Computed values

r²SCAN+U run on Na₂NiV₂O₄F₆·2H₂O in P2₁/c finished: first moment of the normalized sodium partial phonon density of states = 191 1/cm, first moment of the normalized nickel partial phonon density of states = 212 1/cm, first moment of the normalized vanadium partial phonon density of states = 394 1/cm, first moment of the normalized oxygen partial phonon density of states = 444 1/cm, first moment of the normalized hydrogen partial phonon density of states = 1695 1/cm, first moment of the normalized fluorine partial phonon density of states = 303 1/cm
r²SCAN+rVV10 shifted to the HSE06 gap run on Tl₄InBr₇ in C2/m finished: computed absorption edge offset above Eg = 0.44 eV, lowest photon energy with direct absorption coefficient α_dir ≥ 10 μm⁻¹ = 4.27 eV, α at 589 nm (direct transitions only) = 0.00 per μm, theoretical maximum power conversion efficiency of a 0.5 μm thick solar cell from direct absorption = 5.2 %
optB86b-vdW run on LaIBr₂ in Cmc2₁ finished: electron band mass = 2.12 m_e
DD-r²SCANH run on Mg4SSe3 in Amm2, +2.4% biaxial strain in the (001) plane finished: computed smallest direct gap = 4.370 eV
r²SCAN+rVV10 run on Immm Rb2PtS2(001) on Fm-3m NaCl(100) finished: separation work = 0.264 J m⁻², shortest interatomic distance across the interface = 2.86 angstrom, interface dipole potential = -1.26 eV
GGA-PBEsol run on InAl₃As₂Sb₂ in R3m, +3% biaxial strain parallel to (0001) finished: strain energy Es = 17.53 meV per atom, average in-plane stress (tensile positive) = 3.286 GPa
r²SCAN shifted to the HSE06 gap run on RaU₂O₇ in I4₁/amd finished: lowest photon energy with direct absorption coefficient α_dir ≥ 1 μm⁻¹ = 4.28 eV, computed absorption edge offset above Eg = 0.22 eV, lowest photon energy with direct absorption coefficient α_dir ≥ 10 μm⁻¹ = 4.44 eV, α at 589 nm (direct transitions only) = 0.00 per μm, theoretical maximum power conversion efficiency of a 0.5 μm thick solar cell from direct absorption = 0.0 %
GGA-PBEsol run on Cr3Si-type Mo₃Pt finished: bulk modulus B = 292 GPa
r²SCAN run on Zn5GaAl2 in Immm finished: worst-axis ρ0λ = 9.66 ×10⁻¹⁶ Ω m²
r²SCAN run on La5Ru19P12 in P-62m, (10-10) surface, ending in half a plane of Ru over P finished: work function = 3.8 eV
r²SCAN run on Cs₂TlF₅ in C2/m finished: electron mass parallel to the b-axis = 0.64 m_e, effective electron mass at 3° to the a* axis = 0.97 m_e, conduction-band effective mass at 3° from the c axis = 1.1 m_e
HSE run on Ag2ZnSiS4 in Pmn21, Al on Si's site finished: (0/−) level relative to the valence band maximum = 0.23 eV, (0/−) level's depth below the conduction band minimum = 2.31 eV
r²SCAN run on Sc6CuSn2 in P-62m, partner: sapphire(0001) finished: work of adhesion on sapphire(0001) (r2SCAN) = 2.75 J m⁻²
r²SCAN+SOC run on Mg2La3In in P4/mmm, (101) surface, 14.8 Å film finished: mean density of states in a window of roughly ±0.2 eV centred on EF = 1.027 states/eV per atom
r²SCAN+U run on Ba4Fe2WMoO12 in C2 finished: formation enthalpy = -2.6 eV/atom
DFT-LDA run on Co₂AlGe₂ in P-3m1, -2% biaxial strain parallel to (0001) finished: average volume per atom = 13 Å^3/atom